In3Cu2Ni6Pd (space group P3m1) by PET-OMat-S (machine-learned potential) -> volume of the unit cell 165.0 Å³, number of formula units Z 1
Al3W (space group I4/mmm) by mBEEF -> cell volume (Z = 2) 117.8 Å³
BiNaTe2 (space group R-3m) by DFT-r2SCAN -> volume of the conventional unit cell (hexagonal axes) 396.0 Å³, number of formula units Z 3
CoZr2Sc (space group Pnma) by DFT-r2SCAN -> volume of the unit cell 323.2 Å³, number of formula units Z 4, volume per atom 20.20 Å³
Al2PSb (space group P3m1) by DFT-PBE -> conventional cell volume 100.8 Å³, number of atoms in the cell 4, volume per atom 25.19 Å³
Mg2Hg4Te5Se (space group Cm) by DFT-HSE06 -> unit cell volume (Z = 2) 805.9 Å³
zirconium tetrachloride (space group P2/c) by PBE+D3(BJ) -> conventional cell volume 275.5 Å³, number of formula units Z 2
In5P2As2Sb (space group C2) by PBEsol+D3(BJ) -> cell volume 543.8 Å³, number of formula units Z 2
KCu2O3 (space group I41/amd) by DFT-r2SCAN -> unit cell volume (24 atoms) 329.0 Å³, volume per atom 13.71 Å³
GaInAu2Y (space group P4/nmm) by DFT-r2SCAN -> conventional cell volume 210.8 Å³, number of atoms in the cell 10, volume per atom 21.08 Å³
Mo3W (space group P2/m) by DFT (LDA) -> unit cell volume 60.72 Å³, number of atoms in the cell 4, volume per atom 15.18 Å³
Li2SiS3 (space group Imm2) by DFT (LDA) -> unit-cell volume (Z = 2) 221.1 Å³
HZO (space group I41/a) by PET-OMAD-S (machine-learned potential) -> unit cell volume (24 atoms) 263.5 Å³
Sn4MgCs2 (space group F-43m) by DFT-r2SCAN -> volume of the unit cell (Z = 4) 1169 Å³
Hg3PbS4 (space group Pm-3m) by DFT-PBEsol -> conventional cell volume (Z = 1) 172.9 Å³, volume per atom 21.61 Å³
Li2B11C3 (space group Cm) by DFT-r2SCAN -> cell volume V 224.3 Å³, number of formula units Z 2, volume per atom 7.010 Å³
SnSb2Te4 (space group I-4m2) by MACE-MPA-0 (machine-learned potential) -> cell volume V (Z = 2) 476.1 Å³, volume per atom 34.01 Å³
tantalum monosulfide (space group P21/m) by r2SCAN+rVV10 -> unit cell volume 62.00 Å³, number of atoms in the cell 4, volume per atom 15.50 Å³
SnCu2SiP4 (space group I-4) by PET-OMAD-S (machine-learned potential) -> unit cell volume 304.2 Å³, number of formula units Z 2
TcWCl6 (space group C2/m) by r2SCAN+U+rVV10 -> cell volume V 751.4 Å³, number of atoms in the cell 32, volume per atom 23.48 Å³
Al3InN4 (space group Cm) by DFT-PBEsol -> unit cell volume 186.1 Å³, number of formula units Z 2
cubic lead hafnate by SevenNet-l3i5 (machine-learned potential) -> conventional cell volume 71.77 Å³, number of formula units Z 1
GaAlIr12Ta2 (space group I4/mmm) by DFT-PBEsol -> volume of the unit cell 458.3 Å³, number of formula units Z 2
HfSiC2 (space group Pmc21) by PET-OMAD-S (machine-learned potential) -> volume of the unit cell (Z = 2) 99.65 Å³
InVTiC (space group P63mc) by HSE03 -> unit cell volume (8 atoms) 111.9 Å³, volume per atom 13.99 Å³
Nb3Cr (space group P4/mmm) by DFT-r2SCAN -> unit cell volume (Z = 1) 65.43 Å³
Cu16CaSr7Si8Se32 (space group P1) by r2SCANh -> unit cell volume (64 atoms) 1501 Å³
NaI (space group Fm-3m) by DFT-PBE -> unit cell volume 277.6 Å³, number of formula units Z 4, volume per atom 34.69 Å³
In3AlN4 (space group P-43m) by DFT (LDA) -> unit cell volume 110.6 Å³, number of formula units Z 1
Sn2KAs2 (space group P63/mmc) by DFT-r2SCAN -> volume of the unit cell 285.8 Å³, number of atoms in the cell 10
SnIn2Te (space group I-42d) by DFT-HSE06 -> unit cell volume (Z = 4) 584.3 Å³
ZnSrCl4 (space group I41/a) by r2SCAN+rVV10 -> unit cell volume 597.1 Å³, number of atoms in the cell 24